Simulation summary

Formula; Space group; System; Method; Linear specific heat coefficient γ [mJ/(mol K²)]
VReSb4; Cm; -; PBEsol+DMFT; 10.860
ZrFeCoGa intermetallic; F-43m, cubic; -; PBEsol+DMFT; 1.804
La2Ni4ZnGa3; P-4m2; -; PBEsol+DMFT; 21.34
CaNiZnAl2 intermetallic; I4mm, tetragonal; -; PBEsol+DMFT; 6.955
Zr2TiAu intermetallic; P4/mmm, tetragonal; (100) in-plane biaxial strain of -0.8%; PBEsol+DMFT; 10.308
Ta3Co7RuAl; P3m1; -; PBEsol+DMFT; 68.92
AgNi2VS4 (silver nickel vanadium sulfide); P-42m, tetragonal; (001) in-plane biaxial strain of +1%; PBEsol+DMFT; 64.376
La2Pd3Ge (lanthanum palladium germanide); R-3m, rhombohedral; -; PBEsol+DMFT; 8.178
TiVGe; Ima2; -; PBEsol+DMFT; 7.125
Y2Pd2In; -; (100) film, about 8 Å thick, with Ge for the outermost Pd; PBEsol+DMFT; 8.145
HfMoFe; Imma; -; PBEsol+DMFT; 8.475
Nb2WMo; Cmm2; -; PBEsol+DMFT; 6.396
Ca2LaPt2PdGe3; Amm2, orthorhombic; fixed Ca2LaPt2PdSn3 cell; PBEsol+DMFT; 11.502
LaCoGeN; P4/nmm, tetragonal; -; PBEsol+DMFT; 4.932
Ti2Au4Ni2B (titanium gold nickel boride); I4/mmm, tetragonal; -; PBEsol+DMFT; 43.794
Ni7Si; Fm-3m; +2.4% uniaxial strain along [111], other dimensions held; PBEsol+DMFT; 70.808